Crystal; Space group; Case; Functional; Remark; Result
AgLi3Pd2; P-3m1; -; r2SCAN; -; magnetization M 0.00 μB/atom
Au3Tm; I4/mmm; -; PBE; 4f moments left out; magnetization M 0.00 μB/atom
AsLi2NaO4; Pmn2_1; -; r2SCAN; -; "theoretical density 3.21 g/cm³; energy above the lowest-energy combination of other phases -9 meV/atom; cohesive energy (E_coh) 4.33 eV/atom"
Be3SiAs2Se2; P-4m2; -; r2SCAN; -; mean atomic volume 18.1 A^3/atom
AgBi2Se3Cl; P21/m; -; PBE; -; "theoretical density 7.11 g/cm³; energy above the lowest-energy combination of other phases 21 meV/atom; cohesive energy (E_coh) 2.85 eV/atom"
BaAlGeH; P3m1; -0.75% uniaxial strain along [0001]; PBEsol; -; theoretical band-gap energy 0.65 eV
Sc6FeTe2; P-62m; -; r2SCAN; -; E_form -0.65 eV/atom
Nowotny–Juza AsCdLi; -; -; HSE06; -; theoretical band-gap energy 0.74 eV